Compound; Space group; System; Functional; Result; experiment
L10 TiGa; -; -; PBEsol+DMFT at 600 K with a fixed double counting, paramagnetic; "paramagnetic DMFT band gap 0.0 eV; DFT+DMFT mass enhancement factor 1.30; Sommerfeld coefficient γ per formula unit from DMFT 4.4 mJ/(mol K²); maximum instantaneous local moment along a single axis (DMFT) 1.64 μB; maximum persistent local magnetic moment along one axis in the paramagnetic state (DMFT) 0.26 μB"; -
Heusler Co2MnSi; Fm-3m, no. 225; double counting: fixed, kelvin: 1200; PBEsol+DMFT at 1200 K with a fixed double counting, paramagnetic; "paramagnetic DMFT band gap 0.0 eV; maximum persistent local magnetic moment along one axis in the paramagnetic state (DMFT) 3.20 μB; maximum instantaneous local moment along a single axis (DMFT) 3.40 μB"; Co2MnSi (full-Heusler, Fm-3m): band gap = 0 eV (metallic, no gap)
Li6Ba3Fe3Al3As8P; Pmmn, no. 59; double counting: fixed, bands: r2scan, kelvin: 600; r²SCAN+DMFT at 600 K with a fixed double counting, paramagnetic; "paramagnetic DMFT band gap 0.0 eV; maximum persistent local magnetic moment along one axis in the paramagnetic state (DMFT) 0.96 μB; maximum instantaneous local moment along a single axis (DMFT) 2.09 μB"; -
CdTi2Se4; Fd-3m, no. 227; double counting: fixed, bands: r2scan, kelvin: 600; r²SCAN+DMFT at 600 K with no U on the anions and a fixed double counting, paramagnetic; "paramagnetic DMFT band gap 0.0 eV; maximum persistent local magnetic moment along one axis in the paramagnetic state (DMFT) 0.73 μB; maximum instantaneous local moment along a single axis (DMFT) 1.56 μB"; -
Nb3V2Te4; C2/m, no. 12; double counting: fixed, bands: pbesol, kelvin: 600; PBEsol+DMFT at 600 K with a fixed double counting, paramagnetic; "paramagnetic DMFT band gap 0.0 eV; DFT+DMFT mass enhancement factor 3.05; Sommerfeld coefficient γ per formula unit from DMFT 54.4 mJ/(mol K²); maximum persistent local magnetic moment along one axis in the paramagnetic state (DMFT) 1.32 μB; maximum instantaneous local moment along a single axis (DMFT) 2.22 μB"; -
Ti6VFe5N2; R-3m; double counting: fixed, bands: pbesol, kelvin: 600; PBEsol+DMFT at 600 K with a fixed double counting, paramagnetic; "paramagnetic DMFT band gap 0.0 eV; DFT+DMFT mass enhancement factor 1.70; Sommerfeld coefficient γ per formula unit from DMFT 82.9 mJ/(mol K²); maximum persistent local magnetic moment along one axis in the paramagnetic state (DMFT) 0.83 μB; maximum instantaneous local moment along a single axis (DMFT) 1.98 μB"; -
NiPd; P4/nmm, no. 129; -; PBEsol+DMFT at 600 K with a fixed double counting, paramagnetic; "paramagnetic DMFT band gap 0.0 eV; DFT+DMFT mass enhancement factor 2.10; Sommerfeld coefficient γ per formula unit from DMFT 28.4 mJ/(mol K²); maximum instantaneous local moment along a single axis (DMFT) 1.07 μB; maximum persistent local magnetic moment along one axis in the paramagnetic state (DMFT) 0.50 μB"; -
CaCo2Si2; I4/mmm, no. 139; -; r²SCAN+DMFT at 600 K with a fixed double counting, paramagnetic; "paramagnetic DMFT band gap 0.0 eV; DFT+DMFT mass enhancement factor 1.17"; -